Simulation summary

With DFT-PBE, we obtain for Tm2Mg3S5 (space group R-3m) a density ρ of 5.04 g/cc, an energy above the convex hull of competing phases of 74 meV/atom and a DOS at the Fermi level of 0.27 per eV per atom.
With r2SCAN+rVV10, we obtain for orthorhombic Pa2O5 (space group Ima2, #46) a density ρ of 10.55 g/cc and a crystal binding energy relative to isolated atoms of 7.86 eV atom⁻¹. When Pa2O5 (cubic fluorite-related, Fm-3m) is measured, the density is 11.14 g/cm³.
Calculations on orthorhombic VOs2 (space group Pnma, #62) with DFT-r2SCAN yield a density ρ of 17.17 g/cc, a crystal binding energy relative to isolated atoms of 7.10 eV atom⁻¹ and a DOS at the Fermi level of 0.595 per eV per atom.
With DFT-r2SCAN, we obtain for monoclinic Cd3ZnTe2Se2 (space group P2_1, #4) a density ρ of 5.64 g/cc, an energy above the convex hull of competing phases of 27 meV/atom and a crystal binding energy relative to isolated atoms of 2.45 eV atom⁻¹.
With DFT-PBE, we obtain for tetragonal Sc3MgH4 (space group P4/mmm, #123) a density ρ of 2.65 g/cc, an energy above the convex hull of competing phases of 10 meV/atom, a crystal binding energy relative to isolated atoms of 3.37 eV atom⁻¹ and a DOS at the Fermi level of 0.45 per eV per atom.
With DFT-PBE, we obtain for cubic Li2MgGe (space group F-43m, #216) a density ρ of 2.74 g/cc, an energy above the convex hull of competing phases of 8 meV/atom, a crystal binding energy relative to isolated atoms of 2.45 eV atom⁻¹ and a DOS at the Fermi level of 0.04 per eV per atom.
Calculations on monoclinic Ca2ZnWO6 (space group P2_1/c, #14) with DFT-r2SCAN yield a density ρ of 6.07 g/cc, an energy above the convex hull of competing phases of 16 meV/atom and a crystal binding energy relative to isolated atoms of 5.77 eV atom⁻¹.
Calculations on tetragonal EuBiS2F (space group P4/nmm, #129) with DFT-r2SCAN yield a density ρ of 6.69 g/cc, a crystal binding energy relative to isolated atoms of 4.24 eV atom⁻¹ and a DOS at the Fermi level of 0.99 per eV per atom.
Calculations on monoclinic CaPbSiO5 (space group C2/c, #15) with DFT-PBE yield a density ρ of 5.45 g/cc, an energy above the convex hull of competing phases of 36 meV/atom and a crystal binding energy relative to isolated atoms of 5.28 eV atom⁻¹.
Calculations on orthorhombic TiCoGe (space group Pnma, #62) with DFT-r2SCAN yield a density ρ of 7.25 g/cc, a crystal binding energy relative to isolated atoms of 5.00 eV atom⁻¹ and a DOS at the Fermi level of 0.49 per eV per atom.
With DFT-PBE, we obtain for orthorhombic LaTiO3 a density ρ of 6.24 g/cc and a crystal binding energy relative to isolated atoms of 6.98 eV atom⁻¹.
With DFT-r2SCAN, we obtain for Ti2Ru (space group I4/mmm) a density ρ of 7.18 g/cc, a crystal binding energy relative to isolated atoms of 5.78 eV atom⁻¹ and a DOS at the Fermi level of 0.94 per eV per atom.
With DFT-PBE, we obtain for BaSeO3 (space group P213) a density ρ of 4.38 g/cc and a crystal binding energy relative to isolated atoms of 4.63 eV atom⁻¹.
Calculations on trigonal Zr2BCl2 (space group P-3m1, #164) with r2SCAN+D4 yield a density ρ of 4.50 g/cc, an energy above the convex hull of competing phases of -66 meV/atom and a DOS at the Fermi level of 0.23 per eV per atom.
Calculations on trigonal Sr2BiI2 (space group P-3m1, #164) with rev-vdW-DF2 yield a density ρ of 5.05 g/cc, an energy above the convex hull of competing phases of 118 meV/atom and a DOS at the Fermi level of 0.44 per eV per atom.
Calculations on hexagonal LiVB4 (space group P6/mmm, #191) with DFT-r2SCAN yield a density ρ of 3.31 g/cc, an energy above the convex hull of competing phases of 34 meV/atom, a crystal binding energy relative to isolated atoms of 5.67 eV atom⁻¹ and a DOS at the Fermi level of 0.14 per eV per atom.
Calculations on NaRhP (space group P4/nmm) with DFT-r2SCAN yield a density ρ of 4.96 g/cc, a crystal binding energy relative to isolated atoms of 3.99 eV atom⁻¹ and a DOS at the Fermi level of 0.66 per eV per atom.
With r2SCAN+rVV10, we obtain for orthorhombic AgTaO(SeO3)2 (space group Cmcm, #63) a density ρ of 6.15 g/cc, an energy above the convex hull of competing phases of -10 meV/atom and a crystal binding energy relative to isolated atoms of 4.85 eV atom⁻¹.
Calculations on cubic K2CrCl6 (space group Fm-3m, #225) with r2SCAN+U yield a density ρ of 2.48 g/cc and an energy above the convex hull of competing phases of 54 meV/atom.
Calculations on monoclinic Bi2ScGaO6 (space group Cm, #8) with vdW-DF3-opt2 yield a density ρ of 7.43 g/cc and an energy above the convex hull of competing phases of 49 meV/atom.
With r2SCAN+rVV10, we obtain for monoclinic KFe2TaSe4 (space group Cm, #8) a density ρ of 4.69 g/cc, an energy above the convex hull of competing phases of 101 meV/atom and a crystal binding energy relative to isolated atoms of 4.47 eV atom⁻¹.
With DFT-PBE, we obtain for Ti6FeSb2 (space group P-62m) a density ρ of 6.17 g/cc, an energy above the convex hull of competing phases of 16 meV/atom, a crystal binding energy relative to isolated atoms of 5.07 eV atom⁻¹ and a DOS at the Fermi level of 0.96 per eV per atom.
Calculations on trigonal LuAsOI (space group P-3m1, #164) with rev-vdW-DF2 yield a density ρ of 6.97 g/cc and an energy above the convex hull of competing phases of 65 meV/atom.
Calculations on KAsO2 (space group Pbcm) with DFT-r2SCAN yield a density ρ of 3.37 g/cc, an energy above the convex hull of competing phases of -50 meV/atom and a crystal binding energy relative to isolated atoms of 4.02 eV atom⁻¹.